DFT results

crystal	symmetry	system	functional	result
ferroelectric CsH2AsO4	-	-	r2SCAN	strongest infrared line wavenumber 2529 cm^-1; intensity of the strongest infrared line 4247 km/mol; total infrared absorption intensity 11285 km/mol; highest polar longitudinal optical phonon frequency 2663 cm^-1
InAl7N8	Pm	Si substituting for N (site 5 of 8), 1 in 16	PET-OMAD-S (machine-learned potential)	substitutional energy 8.1 eV
CaMn3Sn4O12	Im-3, cubic	-	r²SCAN+U	Mn-projected spin moment magnitude from a calculation with spin-orbit coupling 4.19 μB
Ga3SiCN3	Pm, monoclinic	-	HSE06	calculated energy gap 1.6 eV